DFT results

At the r2SCAN level, LaPdAl2 (#63) shows an imaginary dielectric function ε2 (interband only) at 3 eV of 7.1 and an imaginary dielectric function ε2 (interband only) at 5 eV of 8.2.
At the r2SCAN level, Ca12Au6Al (Im-3) shows an imaginary dielectric function ε2 (interband only) at 0.5 eV of 75, an imaginary dielectric function ε2 (interband only) at 0.75 eV of 53, an imaginary dielectric function ε2 (interband only) at 1 eV of 39, an imaginary dielectric function ε2 (interband only) at 1.25 eV of 17, an imaginary dielectric function ε2 (interband only) at 1.5 eV of 15 and an imaginary dielectric function ε2 (interband only) at 2 eV of 10.
According to r2SCAN, LaRhIrP2 (#129) has an imaginary dielectric function ε2 (interband only) at 3 eV of 12 and an imaginary dielectric function ε2 (interband only) at 5 eV of 9.8.
At the r2SCAN level, ordered LaAg2Ga0.5Al1.5 (#115) shows an imaginary dielectric function ε2 (interband only) at 0.5 eV of 68, an imaginary dielectric function ε2 (interband only) at 0.75 eV of 40, an imaginary dielectric function ε2 (interband only) at 1 eV of 24, an imaginary dielectric function ε2 (interband only) at 1.25 eV of 21, an imaginary dielectric function ε2 (interband only) at 1.5 eV of 18 and an imaginary dielectric function ε2 (interband only) at 2 eV of 14.
According to r2SCAN, Sr3Si5 (#43) has an imaginary dielectric function ε2 (interband only) at 0.5 eV of 35, an imaginary dielectric function ε2 (interband only) at 0.75 eV of 30, an imaginary dielectric function ε2 (interband only) at 1 eV of 18, an imaginary dielectric function ε2 (interband only) at 1.25 eV of 12, an imaginary dielectric function ε2 (interband only) at 1.5 eV of 15 and an imaginary dielectric function ε2 (interband only) at 2 eV of 12.
According to r2SCAN, Ca2Ag5Al4 (#69) has an imaginary dielectric function ε2 (interband only) at 3 eV of 8.3 and an imaginary dielectric function ε2 (interband only) at 5 eV of 4.2.
At the r2SCAN level, ordered Ba0.5Sr0.5InSn (#194) shows an imaginary dielectric function ε2 (interband only) at 3 eV of 15 and an imaginary dielectric function ε2 (interband only) at 5 eV of 5.8.
According to r2SCAN, Y3IrPt2Sn3 (#189) has an imaginary dielectric function ε2 (interband only) at 0.5 eV of 14, an imaginary dielectric function ε2 (interband only) at 0.75 eV of 7.9, an imaginary dielectric function ε2 (interband only) at 1 eV of 10, an imaginary dielectric function ε2 (interband only) at 1.25 eV of 13, an imaginary dielectric function ε2 (interband only) at 1.5 eV of 19 and an imaginary dielectric function ε2 (interband only) at 2 eV of 19.
According to r2SCAN, Ca3Zn8Al (#160) has an imaginary dielectric function ε2 (interband only) at 0.5 eV of 151, an imaginary dielectric function ε2 (interband only) at 0.75 eV of 85, an imaginary dielectric function ε2 (interband only) at 1 eV of 53, an imaginary dielectric function ε2 (interband only) at 1.25 eV of 41, an imaginary dielectric function ε2 (interband only) at 1.5 eV of 36 and an imaginary dielectric function ε2 (interband only) at 2 eV of 24.
At the r2SCAN level, Hf2PdAu6 (#12) shows an imaginary dielectric function ε2 (interband only) at 0.5 eV of 59, an imaginary dielectric function ε2 (interband only) at 0.75 eV of 36, an imaginary dielectric function ε2 (interband only) at 1 eV of 34, an imaginary dielectric function ε2 (interband only) at 1.25 eV of 27, an imaginary dielectric function ε2 (interband only) at 1.5 eV of 23 and an imaginary dielectric function ε2 (interband only) at 2 eV of 19.
At the r2SCAN level, La2Ir5AlB2 (#127) shows an imaginary dielectric function ε2 (interband only) at 3 eV of 14 and an imaginary dielectric function ε2 (interband only) at 5 eV of 13.
At the r2SCAN level, LaCoAl11 (#12) shows an imaginary dielectric function ε2 (interband only) at 3 eV of 18 and an imaginary dielectric function ε2 (interband only) at 5 eV of 5.6.
According to r2SCAN, Y3Ag8 (#12) has an imaginary dielectric function ε2 (interband only) at 0.5 eV of 75, an imaginary dielectric function ε2 (interband only) at 0.75 eV of 52, an imaginary dielectric function ε2 (interband only) at 1 eV of 32, an imaginary dielectric function ε2 (interband only) at 1.25 eV of 21, an imaginary dielectric function ε2 (interband only) at 1.5 eV of 16 and an imaginary dielectric function ε2 (interband only) at 2 eV of 13.
At the r2SCAN level, Au3Ge4 (#12) shows an imaginary dielectric function ε2 (interband only) at 3 eV of 12 and an imaginary dielectric function ε2 (interband only) at 5 eV of 5.9.
According to r2SCAN, ScRuP (#62) has an imaginary dielectric function ε2 (interband only) at 3 eV of 16 and an imaginary dielectric function ε2 (interband only) at 5 eV of 11.
At the r2SCAN level, Y3Ni7Ge4 (#12) shows an imaginary dielectric function ε2 (interband only) at 0.5 eV of 82, an imaginary dielectric function ε2 (interband only) at 0.75 eV of 47, an imaginary dielectric function ε2 (interband only) at 1 eV of 35, an imaginary dielectric function ε2 (interband only) at 1.25 eV of 28, an imaginary dielectric function ε2 (interband only) at 1.5 eV of 22 and an imaginary dielectric function ε2 (interband only) at 2 eV of 18.
At the r2SCAN level, Pd2Pt6In (#136) shows an imaginary dielectric function ε2 (interband only) at 0.5 eV of 154, an imaginary dielectric function ε2 (interband only) at 0.75 eV of 79, an imaginary dielectric function ε2 (interband only) at 1 eV of 50, an imaginary dielectric function ε2 (interband only) at 1.25 eV of 35, an imaginary dielectric function ε2 (interband only) at 1.5 eV of 29 and an imaginary dielectric function ε2 (interband only) at 2 eV of 19.
At the r2SCAN level, ThRu3B2 (P6/mmm) shows an imaginary dielectric function ε2 (interband only) at 0.5 eV of 34, an imaginary dielectric function ε2 (interband only) at 0.75 eV of 40, an imaginary dielectric function ε2 (interband only) at 1 eV of 38, an imaginary dielectric function ε2 (interband only) at 1.25 eV of 28, an imaginary dielectric function ε2 (interband only) at 1.5 eV of 23 and an imaginary dielectric function ε2 (interband only) at 2 eV of 20.
According to r2SCAN, Sc4MgIr2Ga (R-3m) has an imaginary dielectric function ε2 (interband only) at 0.5 eV of 52, an imaginary dielectric function ε2 (interband only) at 0.75 eV of 41, an imaginary dielectric function ε2 (interband only) at 1 eV of 28, an imaginary dielectric function ε2 (interband only) at 1.25 eV of 24, an imaginary dielectric function ε2 (interband only) at 1.5 eV of 20 and an imaginary dielectric function ε2 (interband only) at 2 eV of 11.
According to r2SCAN, BaIn2Al (#63) has an imaginary dielectric function ε2 (interband only) at 3 eV of 17 and an imaginary dielectric function ε2 (interband only) at 5 eV of 3.7.
According to r2SCAN, Y2Ni3AgSi4 (P-4m2) has an imaginary dielectric function ε2 (interband only) at 3 eV of 12 and an imaginary dielectric function ε2 (interband only) at 5 eV of 8.8.
According to r2SCAN, ScZr3 (#194) has an imaginary dielectric function ε2 (interband only) at 0.5 eV of 61, an imaginary dielectric function ε2 (interband only) at 0.75 eV of 47, an imaginary dielectric function ε2 (interband only) at 1 eV of 45, an imaginary dielectric function ε2 (interband only) at 1.25 eV of 37, an imaginary dielectric function ε2 (interband only) at 1.5 eV of 29 and an imaginary dielectric function ε2 (interband only) at 2 eV of 29.
At the r²SCAN+rVV10 level, YScAsTe (#160) shows an imaginary dielectric function ε2 (interband only) at 3 eV of 9.2 and an imaginary dielectric function ε2 (interband only) at 5 eV of 8.0.
According to r2SCAN, Pd3BiSb2 (#63) has an imaginary dielectric function ε2 (interband only) at 0.5 eV of 87, an imaginary dielectric function ε2 (interband only) at 0.75 eV of 63, an imaginary dielectric function ε2 (interband only) at 1 eV of 45, an imaginary dielectric function ε2 (interband only) at 1.25 eV of 35, an imaginary dielectric function ε2 (interband only) at 1.5 eV of 27 and an imaginary dielectric function ε2 (interband only) at 2 eV of 12.